compound, symmetry, case, theory, result
monoclinic RbK₃Np₂Te₆, "C2/m, monoclinic", -, r2SCAN+rVV10, formation energy -1.23 eV per atom
monoclinic TaBF₈, "P2₁, monoclinic", -, r2SCAN+rVV10, density 4.46 g/cm³; energy above competing phases 1 meV/atom; cohesive energy 5.47 eV/atom
ErAsTe, Pnma, at 600 K, r2SCAN, frequency below which heat is carried (50%) 52 cm-1; frequency below which heat is carried (90%) 110 cm-1
Sr2CaIrO6, I4/m, -, r2SCAN, field gradient Vzz (Sr) -7.39 ×10²¹ V/m²; field gradient's asymmetry (Sr) 0.00; quadrupole coupling size (Sr) 54.5 MHz; highest NQR line (Sr) 9.08 MHz; field gradient Vzz (Ca) -0.079 ×10²¹ V/m²; field gradient's asymmetry (Ca) 0.00
L-antimony(III) oxyfluoride, -, -, r2SCAN+rVV10, calculated least direct gap 3.86 eV; calculated band gap with spin-orbit coupling 3.50 eV
TlPbUCl6, P-31c, -, HSE06, sizes of the largest moments within atomic spheres (U) 2.72 μB
orthorhombic ScHf₂Ag, "Pmma, orthorhombic", -, r2SCAN, plasma frequency 3.09 eV; rms Fermi velocity 3.32 ×10⁵ m/s; resistivity times mean free path 18.4 ×10⁻¹⁶ Ω m²; lowest plasma frequency 2.56 eV; highest plasma frequency 3.36 eV; resistivity times mean free path along best axis 15.7 ×10⁻¹⁶ Ω m²
trigonal CaAgMnCl₆, "P3̄1c, trigonal", -, r2SCAN, mean field temperature 275 K; Curie Weiss temperature 275 K